Calculated properties

crystal; symmetry; method; unit cell volume (Z = 2) [Å³]
Li3PO4 (trilithium phosphate); #121; r²SCAN0; 150.1